Simulation summary

formula	symmetry	theory	Y root mean square displacement (1D RMSD) at 298 K [Å]	Ge root mean square displacement (1D RMSD) at 298 K [Å]	O root mean square displacement (1D RMSD) at 298 K [Å]
Y2GeO5	Pnma	DFT (r2SCAN)	0.064	0.058	0.076